First-principles data

HSEsol run on AuCu3-type Pt3Tm finished: unit cell volume (4 atoms) = 64.56 Å³
MACE-MPA-0 (machine-learned potential) run on Sc2O2Te in I4/mmm finished: cell volume = 163.2 Å³, number of formula units Z = 2, volume per atom = 16.32 Å³